Computed values

DFT (r2SCAN) predicts that La1 Ni1 Pd1 Sn2 (P4/nmm) has a free-carrier plasma frequency of 4.46 eV, an rms electron group velocity at E_F of 5.45 ×10⁵ m/s, a λ × ρ_0 of 14.0 ×10⁻¹⁶ Ω m², a lowest Drude plasma frequency of 3.82 eV, a largest principal value of ω_p of 4.75 eV and a ρλ along the most favorable axis of 12.4 ×10⁻¹⁶ Ω m².
DFT (r2SCAN) gives Pd1 Yb1 (Pnma) a free-carrier plasma frequency of 1.65 eV, an rms electron group velocity at E_F of 0.94 ×10⁵ m/s, a λ × ρ_0 of 26.4 ×10⁻¹⁶ Ω m², a lowest Drude plasma frequency of 1.49 eV, a largest principal value of ω_p of 1.78 eV and a ρλ along the most favorable axis of 23.9 ×10⁻¹⁶ Ω m².